Within optB86b-vdW, K₂FeGe₃Se₈ in P2₁, monoclinic (remark: in its own antiferromagnetic order) is found to have a magnetic moment of 0.00 μB per formula unit.
La₆CuAl in I4/mmm, tetragonal was studied in DFT (r2SCAN), where its total magnetic moment equals 0.00 μB per formula unit.
Within r2SCAN+rVV10, MgHg₂Se₂S in Cmc2₁, orthorhombic is found to have a magnetic moment of 0.00 μB/formula unit.
Within DFT (r2SCAN), GaSiO₃ in P-31m, trigonal is found to have a magnetic moment of 0.00 μB per formula unit.
K₂CuNbSe₄ in Fddd, orthorhombic was studied in DFT (r2SCAN), where its M_tot equals 0.00 μB per formula unit.
Within DFT (r2SCAN), Ti2Ni3Ge in P63/mmc is found to have a net magnetic moment of 1.82 μB/formula unit.
Hg₃CdTe₄ in P-43m, cubic was studied in r2SCAN+rVV10, where its magnetic moment equals 0.00 μB/formula unit.
Fe₄B₃ in C2/c, monoclinic was studied in DFT (PBE), where its net magnetic moment equals 6.61 μB per formula unit.
Within BLYP, LiLu₂RuO₆ in P2₁/c, monoclinic (remark: other calculations of this phase find no net moment) is found to have a net moment per formula unit of 3.0 μB.
Within DFT (r2SCAN), Mn₃Co₂Si₃ in P6₃/mcm, hexagonal is found to have a magnetic moment per formula unit of 10.35 μB.
Within DFT (r2SCAN), Mn3ReO6 in Pc (remark: the magnetic order is undecided) is found to have a total magnetic moment of 4.0 μB per formula unit.
Within DFT (PBE), Rb₃TlO₃ in C2/m, monoclinic is found to have a total magnetic moment of 0.00 μB per formula unit.
FeNi₅Au₂N₂ in I4/mmm, tetragonal was studied in v2-sregTM (remark: another spin order may be lower), where its magnetic moment per formula unit equals 3.93 μB.
Within DFT (r2SCAN), Sr₄Ce₃NpN₈ in R-3m, rhombohedral is found to have a magnetic moment of 3.00 μB/formula unit.
NbS₂Cl₂ in C2/m, monoclinic was studied in r2SCAN+D4, where its net magnetic moment equals 0.00 μB/formula unit.
Within r2SCAN+rVV10, Ba₇Nb₄MoO₂₀ in P3m1, trigonal is found to have a net moment of 0.00 μB/formula unit.
Within SCAN, L10 iron platinum in P4/mmm, tetragonal is found to have a M_tot of 3.56 μB per formula unit.
Within DFT (r2SCAN), FeIr₃ in P4/mmm, tetragonal is found to have a net moment of 0.00 μB/formula unit.
Within DFT (r2SCAN), Ba₄Tc₆O₁₉ in I23, cubic (remark: the magnetic order is undecided) is found to have a magnetic moment of 0.00 μB/formula unit.
Within DFT (PBE), UOs2Si2 in I4/mmm is found to have a total spin moment of 0.00 μB per formula unit.
lithium nickel vanadate (LiNiVO₄) in Imma, orthorhombic was studied in hybrid DFT (HSE06), where its total spin moment equals 0.00 μB/formula unit.
GdRhAl in Pnma, orthorhombic was studied in DFT (r2SCAN) (remark: the magnetic order is undecided), where its net magnetic moment equals 0.00 μB per formula unit.
Within DFT (r2SCAN), Pd₂CuGa in I4/mmm, tetragonal is found to have a net moment per formula unit of 0.00 μB.
Within hybrid DFT (HSE06), Mn₃GeTe₄ in I-42m, tetragonal (remark: not the ground state) is found to have a net magnetic moment of 15.00 μB/formula unit.
Within DFT (r2SCAN), K₄PbO₄ in P-42₁c, tetragonal is found to have a magnetic moment of 0.00 μB per formula unit.
Within r2SCAN+rVV10, Ge₇SiAs₈Se₈ in C2/c, monoclinic is found to have a M_tot of 0.00 μB per formula unit.
BiInS₂ in P2₁/m, monoclinic was studied in r2SCAN+rVV10, where its magnetic moment equals 0.00 μB per formula unit.
Within r2SCAN+rVV10, Mg₅Be₇As₈ in P2₁/m, monoclinic is found to have a net moment per formula unit of 0.00 μB.
LuCoGa in Pnma, orthorhombic was studied in DFT (r2SCAN), where its magnetic moment equals 0.00 μB/formula unit.
Within DFT (r2SCAN), BaPtTeO₆ in P312, trigonal is found to have a total magnetic moment per formula unit of 0.00 μB.
Within DFT (r2SCAN), calcium pentafluoroaluminate (CaAlF₅) in C222₁, orthorhombic is found to have a total magnetic moment per formula unit of 0.00 μB.
Within DFT (r2SCAN), Eu₃Mg₂Cu₂P₄ in P-3m1, trigonal (remark: another spin order may be lower) is found to have a M_tot per f.u. of 21.00 μ_B.